compound, symmetry, method, hyperbolic bandwidth [eV], average interband ε₂ between 800 and 2500 nm
Sn4Ga2In, Cmmm, r2SCAN, 0.00, 80
ZnSr4Ba, P4/mmm, r2SCAN, 0.00, 25
AlZn2AuY, Imm2, r2SCAN, 0.00, 30
AlNb3Ti4, P4/mmm, r2SCAN, 0.00, 68
InCu2Sr, R-3m, r2SCAN, 0.30, 16
Pt2CoV, P4/mmm, r2SCAN, 0.00, 32
RhNi2MgC, P4/mmm, r2SCAN, 0.00, 31
ZnPt2RhMg2Y3, Amm2, r2SCAN, 0.00, 43
AgPd6Ti, P4/mmm, r2SCAN, 0.00, 29
Sn3IrCa, I4mm, r2SCAN, 0.00, 36
Al2Au2MgBa, P-3m1, r2SCAN, 0.43, 20
Cu3Al, Pnma, r2SCAN, 0.00, 33